Computed values

* bixbyite In2O3 (Ia-3): HSE06 static dielectric constant 10.5
* Rb2K3OsO6 (C2/m): HSE06 maximum absolute site-projected moment within Os spheres 0.42 Bohr magnetons
* AuIn₂S₃Cl (#166): r2SCAN splitting of the top two valence bands 0.00 eV
* MnPtSbO₆ (#7): r2SCAN+U main component V_zz of the EFG tensor at Mn 7.08 ×10²¹ V/m², EFG asymmetry (Mn) 0.61, magnitude of C_Q(Mn) 56.5 MHz, highest-frequency Mn NQR line 16.0 MHz, main component V_zz of the EFG tensor at Sb 6.07 ×10²¹ V/m², EFG asymmetry (Sb) 0.85
* Y₅ZrSb₆ (#12), neutral V(Sb) center (site 2 of 2), 36-atom supercell: WC density of states within about 0.4 eV of the Fermi energy 0.376 states/eV per atom
* AuAl₅S₈ (#216): r2SCAN static dielectric constant 11.3
* Pd₂Au₆Ga (#2): r2SCAN color coordinate L* 79, a* value 3, colour coordinate b* 7, metric chroma C*_ab 8
* La₈Ge₃AsTe₄ (#166): r2SCAN+rVV10 imaginary part of the interband dielectric function at 3 eV 9.1, imaginary part of the interband dielectric function at 5 eV 9.2
* LaAlTeO₆ (#163), neutral V(O) center: r2SCAN change in net spin moment caused by a single vacancy 0.00 Bohr magnetons
* Na₂GaPuBr₆ (#146): r2SCAN+U calculated direct gap E_g^dir 1.83 eV, calculated band gap including spin-orbit coupling 1.79 eV
* RhAg₄ (#87), uniaxial [001] strain of -2.4%: r2SCAN V/N 16.4 A^3/atom
* ScTe4 (P4/mcc): r2SCAN+rVV10 main component V_zz of the EFG tensor at Sc 0.14 ×10²¹ V/m², EFG asymmetry (Sc) 0.00, magnitude of C_Q(Sc) 0.736 MHz, highest-frequency Sc NQR line 0.158 MHz, main component V_zz of the EFG tensor at Te -50.7 ×10²¹ V/m², EFG asymmetry (Te) 1
* LiBa₂Fe₂N₃ (#15): r2SCAN avg. spin mag. moment per Fe (own + induced) 2.93 Bohr magnetons
* NbGa (#63), under biaxial strain of -1% in the (010) plane: HSE06 (remark: without LO-TO splitting) highest phonon wavenumber at q = 0 (without LO–TO splitting) 313 1/cm
* Sr₂CoN (#123): r2SCAN+rVV10 largest local spin moment inside an integration sphere 1.20 Bohr magnetons
* YbPdGa (#62): r2SCAN real dielectric function ε_1(633 nm) -6.4, optical dielectric constant (imaginary part, 633 nm) 14